DFT results

At the r2SCAN+rVV10 level, the Zr3Te(110) (I-4)/Ba4Sb2O(001) (I4/mmm) interface (remark: this method failed a lab check: work of separation) shows a W_sep of 1.31 J/m2.
According to PBEsol, rhombohedral Sc2In2BN5 in R3m has an atomic volume of 10.6 Å^3/atom.
According to r2SCAN, NbPdGa in I4mm has a bulk modulus B_0 of 183 GPa.
According to r2SCAN, β-V4As3 has a ρ of 6.54 g/cm3, an energy relative to competing phases of -4 meV atom⁻¹, a cohesive energy of the solid of 4.53 eV/atom and a N(E_F) of 0.42 per eV per atom.
According to r2SCAN with HSE06 band edges, a Ti vacancy defect in pyrochlore Tm2Ti2O7 has an unpaired electron number in the q = +4 state of 0.00, an unpaired electron number in the q = +3 state of 1, an unpaired electron number in the q = +2 state of 0.00, an unpaired electron number in the q = +1 state of 1, an unpaired electron number in the q = 0 state of 0.00 and an unpaired electron number in the q = -4 state of 0.00.
At the r2SCAN level, monoclinic ScZrFe2Si2C in Cm shows an elastic stiffness C44 of 130 GPa, an elastic stiffness C55 of 92.1 GPa, an elastic stiffness C66 of 87.9 GPa, an elastic stiffness C15 of 19.1 GPa, an elastic stiffness C25 of 4.6 GPa and an elastic stiffness C35 of -17.9 GPa.
According to r2SCAN, ZrTaV2Ge2 in P4mm has an EFG V_zz (Zr) of -3.33 ×10²¹ V/m², a (V_xx − V_yy)/V_zz at the Zr site of 0.00, an absolute value of eQV_zz/h at the zirconium nucleus of 14.2 MHz, a highest zero-field quadrupole resonance frequency of the Zr nuclei of 4.25 MHz, an EFG V_zz (Ta) of -15.2 ×10²¹ V/m² and a (V_xx − V_yy)/V_zz at the Ta site of 0.00.
At the r2SCAN level, rhombohedral CaIr(BO3)2 in R-3 shows an elastic stiffness C15 of -14.2 GPa.
At the HSE06 level, orthorhombic Na2AgMnF8 in Cmmm shows a highest Mn on-site moment magnitude within atom-centered spheres of 2.53 μ_B, a highest Ag on-site moment magnitude within atom-centered spheres of 0.57 μ_B and a highest F on-site moment magnitude within atom-centered spheres of 0.11 μ_B.
According to r2SCAN, weberite-type Sm3TaO7 in C222_1 has a Sm RMS displacement per axis at 0 K of 0.032 Å, a Ta RMS displacement per axis at 0 K of 0.027 Å and an O RMS displacement per axis at 0 K of 0.057 Å.
According to r2SCAN with spin–orbit coupling, electron carriers in rhombohedral ScInS2 in R3m (remark: The undoped crystal's own electrons and holes change the coefficient by 10 μV/K or more up to 10¹⁸ per cm³ at 600 K and up to 10¹⁹ at 900 K, and the second set's often at heavier doping and lower temperature too. Those values hang on the gap, and on giving electrons and holes the same relaxation time. r2SCAN usually makes a gap too narrow. HSE06 gives these bands a gap of 0.88 eV) has a peak relaxation-time-normalized power factor at 300 K of 14 ×10¹⁰ W/(m K² s), a peak relaxation-time-normalized power factor at 600 K of 41 ×10¹⁰ W/(m K² s) and a peak relaxation-time-normalized power factor at 900 K of 68 ×10¹⁰ W/(m K² s).
At the r2SCAN level, monoclinic ZnMnGa4S8 in C2 shows an elastic stiffness C11 of 87.5 GPa, an elastic stiffness C12 of 38.7 GPa, an elastic stiffness C13 of 13.3 GPa, an elastic stiffness C22 of 74.9 GPa, an elastic stiffness C23 of 38.8 GPa and an elastic stiffness C33 of 87.6 GPa.
According to r2SCAN with spin–orbit coupling, orthorhombic VS2 in Fmm2 has a magnetocrystalline anisotropy K of 0.0032 MJ/m³ and a MCA energy of 0.0011 meV per magnetic atom.
According to r2SCAN, monoclinic Y2MgCu2 in C2/c has a ħω_p of 3.26 eV, a v_F,rms of 3.45 ×10⁵ m/s, a ρ_0 × λ of 17.2 ×10⁻¹⁶ Ω m², a minimum plasma energy ħω_p of 2.89 eV, a maximum Drude plasma frequency of 3.79 eV and a resistivity scaling figure of merit ρλ for the best axis of 13.9 ×10⁻¹⁶ Ω m².
At the r2SCAN level, the (21-31) surface of Ba3SnSeS3 in R3m shows a surface energy γ of 0.39 J/m2.
At the derived from r2SCAN and from diffusion Monte Carlo on cohesion (with LDA's fixed nodes) level, MgB2O4 in Pbcn shows a DMC cohesive energy density of 0.648 eV/Å³.